trigonal Co1 Ga1 Mn1 [P-3m1, trigonal], double counting: fixed, kelvin: 600 by r2SCAN+DMFT at 600 K with a fixed double counting, paramagnetic => paramagnetic DMFT band gap 0.0 eV, largest PM-state long-lived site magnetic moment along one axis calculated with DMFT 3.30 Bohr magnetons, largest equal-time local moment along one axis in DMFT 3.51 Bohr magnetons
monoclinic Cd2 Rb2 S1 Se2 [C2/m, monoclinic] by PET-OMAD-S (machine-learned potential) => lowest zone-center optical phonon frequency (negative if imaginary) 25.24 cm^-1
rhombohedral La1 Mg3 Sb3 [R-3, rhombohedral] by r2SCAN+rVV10 => La 5d orbital occupancy per atom 2.0, La 4f orbital occupancy per atom 0.2, La 4f-band center vs. VBM (occupied states) -1.13 eV, Sb 5s orbital occupancy per atom 1.7, Sb 5s-band center vs. VBM (occupied states) -8.84 eV, Sb 5p orbital occupancy per atom 4.5
AgI3O8 [Pnc2], Ag vacancy, site 2a at 0 0 0, in equilibrium with the phases into which the crystal would decompose by r2SCAN with HSE06 band edges (remark: further charges may be stable) => midgap formation energy -0.08 eV
monoclinic C3 Hf2 Zr2 [C2/m, monoclinic] by r2SCAN => NN Hf–C separation 2.23 angstrom, NN Zr–C separation 2.30 angstrom
Pm-3m HoMg(100) on Fm-3m Cu(100) by r2SCAN+rVV10 => interfacial work of separation 2.82 J/m², minimum atom–atom distance between film and substrate 2.59 angstrom, contact potential difference Φ(film) − Φ(substrate) -1.53 eV
cubic Al1 Ge1 Mn6 [Pm-3, cubic] by r2SCAN => mean atoms-in-molecules (AIM) charge on Mn 0.09 e, mean atoms-in-molecules (AIM) charge on Al 0.45 e, mean atoms-in-molecules (AIM) charge on Ge -0.98 e
cubic Cu1 Mg1 Sn1 [F-43m, cubic] by PBEsol => modulus of rigidity 39 GPa, E 100 GPa
monoclinic ordered CsTaTe1.5Se1.5 [C2, monoclinic] by r2SCAN+rVV10 => theoretical density 6.24 g/cm3, E_coh per atom 4.34 eV per atom, N(EF) 0.223 per eV per atom
monoclinic Ba2 Cl1 F7 Mn1 Ni1 [P21/m, monoclinic] by r2SCAN+U => mean atoms-in-molecules (AIM) charge on Ba 1.73 e, mean atoms-in-molecules (AIM) charge on Ni 1.44 e, mean atoms-in-molecules (AIM) charge on Mn 1.62 e, mean atoms-in-molecules (AIM) charge on Cl -0.76 e, mean atoms-in-molecules (AIM) charge on F -0.82 e
triclinic Cs1 N1 O26 Sb1 Ta1 W6 [P1, triclinic] by r2SCAN+U => magnetization M 0.0 μB/atom
orthorhombic La2 O6 Te1 [P212121, orthorhombic], at 600 K by r2SCAN => lattice thermal conductivity (kL) 1.7 W/m-K, lattice thermal conductivity κl in the absence of isotopic disorder 1.7 W/m-K, phonon thermal conductivity for a grain size of 100 nm 1.4 W/m-K, lattice contribution to the thermal diffusivity 0.67 mm²/s, isochoric volumetric heat capacity 2.55 MJ/(m³ K), Cv-weighted anharmonic phonon linewidth as % of frequency 3.9